Formula	Symmetry	Method	Seebeck coefficient at zero doping and 600 K with 1/τ(E) ∝ DOS(E) [uV/K]	Seebeck coefficient at zero doping and 900 K with 1/τ(E) ∝ DOS(E) [uV/K]
In2SbP	I-42d	HSE06+SOC	-575	-374